DFT results

Formula, Space group, Method, Remark, Result
BiRuSe, "P2_1/c, No. 14", r2SCAN, -, V_zz(Bi) 86.1 ×10²¹ V/m²; EFG asymmetry parameter η at the Bi site 0.21; absolute value of eQV_zz/h at the bismuth nucleus 878 MHz; maximum bismuth nuclear quadrupole resonance (NQR) frequency 146 MHz; V_zz(Ru) -5.59 ×10²¹ V/m²; EFG asymmetry parameter η at the Ru site 0.18
TaSb3O8, "P1, No. 1", r2SCAN, -, O 2p orbital occupancy per atom 5.0; mean energy of the filled oxygen 2p states measured from the valence band edge -3.07 eV
Ti(0001) contact to single-layer BiOBr, -, r2SCAN+rVV10 with HSE06 band edges, "the sheet didn't stay whole; this method failed a lab check: a barrier's change between two contacts, against spectra", p-type barrier height 2.91 eV
glassy Ni5Ta2B3, -, r2SCAN, a learned potential made the glass, density ρ 10.8 g/cc